Computed values

## TiAu4 (I4/m)
DFT-r2SCAN results
mean phonon frequency (Ti): 194 cm-1
mean phonon frequency (Au): 95 cm-1